- IrRh2Ni [P4mm, #99]: DFT-r2SCAN ε_2 at 0.5 eV excluding the intraband (Drude) term 211, ε_2 at 0.75 eV excluding the intraband (Drude) term 120, ε_2 at 1 eV excluding the intraband (Drude) term 75, ε_2 at 1.25 eV excluding the intraband (Drude) term 54, ε_2 at 1.5 eV excluding the intraband (Drude) term 44, ε_2 at 2 eV excluding the intraband (Drude) term 30
- GaInCa [C2/m, #12]: DFT-r2SCAN ε_2 at 0.5 eV excluding the intraband (Drude) term 29, ε_2 at 0.75 eV excluding the intraband (Drude) term 28, ε_2 at 1 eV excluding the intraband (Drude) term 28, ε_2 at 1.25 eV excluding the intraband (Drude) term 24, ε_2 at 1.5 eV excluding the intraband (Drude) term 27, ε_2 at 2 eV excluding the intraband (Drude) term 30
- Hf4KCN4 [R-3m, #166]: DFT-r2SCAN ε_2 at 0.5 eV excluding the intraband (Drude) term 0.00, ε_2 at 0.75 eV excluding the intraband (Drude) term 0.00, ε_2 at 1 eV excluding the intraband (Drude) term 0.01, ε_2 at 1.25 eV excluding the intraband (Drude) term 1.7, ε_2 at 1.5 eV excluding the intraband (Drude) term 10, ε_2 at 2 eV excluding the intraband (Drude) term 4.1
- Sc2MnSi3 [P63/mmc]: DFT-r2SCAN ε_2 at 0.5 eV excluding the intraband (Drude) term 74, ε_2 at 0.75 eV excluding the intraband (Drude) term 49, ε_2 at 1 eV excluding the intraband (Drude) term 34, ε_2 at 1.25 eV excluding the intraband (Drude) term 24, ε_2 at 1.5 eV excluding the intraband (Drude) term 17, ε_2 at 2 eV excluding the intraband (Drude) term 17
- AlFeV6 [Pm-3, #200]: DFT-r2SCAN ε_2 at 3 eV excluding the intraband (Drude) term 19, ε_2 at 5 eV excluding the intraband (Drude) term 10
- BiY4As2Te [P2/m, #10]: r²SCAN+rVV10 ε_2 at 3 eV excluding the intraband (Drude) term 10, ε_2 at 5 eV excluding the intraband (Drude) term 10
- RhRuScSb [F-43m, #216]: DFT-r2SCAN ε_2 at 0.5 eV excluding the intraband (Drude) term 9.8, ε_2 at 0.75 eV excluding the intraband (Drude) term 9.0, ε_2 at 1 eV excluding the intraband (Drude) term 10, ε_2 at 1.25 eV excluding the intraband (Drude) term 8.8, ε_2 at 1.5 eV excluding the intraband (Drude) term 13, ε_2 at 2 eV excluding the intraband (Drude) term 20
- LaIn2Ge [P4mm]: DFT-r2SCAN ε_2 at 0.5 eV excluding the intraband (Drude) term 21, ε_2 at 0.75 eV excluding the intraband (Drude) term 27, ε_2 at 1 eV excluding the intraband (Drude) term 28, ε_2 at 1.25 eV excluding the intraband (Drude) term 28, ε_2 at 1.5 eV excluding the intraband (Drude) term 24, ε_2 at 2 eV excluding the intraband (Drude) term 26